Computed values

B3 magnesium telluride (MgTe)
functional: DFT (r2SCAN)
coefficient of linear expansion at 300 K averaged over the three principal axes: 5.700 ×10⁻⁶ K⁻¹
Grüneisen γ(300 K): 0.562
Cp (300 K): 47.02 J/(mol K)
S at 298.15 K: 75.24 J/(mol K)
experimental value: MgTe (hexagonal, P63mc): standard entropy = 74.5 J/(mol K) (298 K)

Rh3RuLa2As4 [P-4m2]
functional: DFT (r2SCAN)
energy above hull (E_hull): 0.0 meV per atom
cohesive energy Ec: 5.22 eV atom⁻¹
density of states at the Fermi level: 0.42 per eV per atom
bare Sommerfeld coefficient: 9.8 mJ/(mol K²)
density: 8.85 g/cm^3